{"compound": "ZnTiN2", "space_group": "Pna21", "system": "at 600 K", "method": "DFT (r2SCAN)", "frequency at 50% cumulative lattice thermal conductivity for 100 nm grains [1/cm]": 82, "frequency at 90% cumulative lattice thermal conductivity for 100 nm grains [1/cm]": 191}
{"compound": "NaTlAc2Te4", "space_group": "P2/m", "system": "at T = 300 K", "method": "r2SCAN+rVV10", "frequency at 50% cumulative lattice thermal conductivity for 100 nm grains [1/cm]": 31, "frequency at 90% cumulative lattice thermal conductivity for 100 nm grains [1/cm]": 63}
{"compound": "NaSi2N3", "space_group": "Cmc2_1", "system": "at T = 600 K", "method": "DFT (r2SCAN)", "frequency at 50% cumulative lattice thermal conductivity for 100 nm grains [1/cm]": 157, "frequency at 90% cumulative lattice thermal conductivity for 100 nm grains [1/cm]": 569}
{"compound": "AgScSnS4", "space_group": "Imma", "system": "at T = 300 K", "method": "DFT (r2SCAN)", "frequency at 50% cumulative lattice thermal conductivity for 100 nm grains [1/cm]": 45, "frequency at 90% cumulative lattice thermal conductivity for 100 nm grains [1/cm]": 206}
{"compound": "suolunite (Ca2Si2O5(OH)2·H2O)", "system": "at T = 300 K", "method": "DFT (r2SCAN)", "frequency at 90% cumulative lattice thermal conductivity for 100 nm grains [1/cm]": 255}
{"compound": "Mn2(SO4)3", "space_group": "R-3", "system": "at 600 K", "method": "r2SCAN+U", "frequency at 50% cumulative lattice thermal conductivity for 100 nm grains [1/cm]": 49}
{"compound": "spinel ZnIn2O4", "space_group": "Fd-3m", "system": "at T = 600 K", "method": "DFT (r2SCAN)", "frequency at 50% cumulative lattice thermal conductivity for 100 nm grains [1/cm]": 75, "frequency at 90% cumulative lattice thermal conductivity for 100 nm grains [1/cm]": 181}
{"compound": "Rb2Zr(IO3)6", "space_group": "R-3", "system": "at 300 K", "method": "DFT (r2SCAN)", "frequency at 50% cumulative lattice thermal conductivity for 100 nm grains [1/cm]": 39, "frequency at 90% cumulative lattice thermal conductivity for 100 nm grains [1/cm]": 246}
{"compound": "MnNb4O12", "space_group": "P1", "system": "at 300 K", "method": "r2SCAN+U", "frequency at 50% cumulative lattice thermal conductivity for 100 nm grains [1/cm]": 71, "frequency at 90% cumulative lattice thermal conductivity for 100 nm grains [1/cm]": 166}
{"compound": "MgRuO4", "space_group": "Pnc2", "system": "at T = 300 K", "method": "DFT (r2SCAN)", "frequency at 50% cumulative lattice thermal conductivity for 100 nm grains [1/cm]": 112, "frequency at 90% cumulative lattice thermal conductivity for 100 nm grains [1/cm]": 259}
{"compound": "HoAsSe", "space_group": "Pnma", "system": "at T = 600 K", "method": "DFT (r2SCAN)", "frequency at 50% cumulative lattice thermal conductivity for 100 nm grains [1/cm]": 83, "frequency at 90% cumulative lattice thermal conductivity for 100 nm grains [1/cm]": 148}
{"compound": "Nd2Pt2O7", "space_group": "Fd-3m", "system": "at 300 K", "method": "DFT (r2SCAN)", "frequency at 50% cumulative lattice thermal conductivity for 100 nm grains [1/cm]": 86, "frequency at 90% cumulative lattice thermal conductivity for 100 nm grains [1/cm]": 243}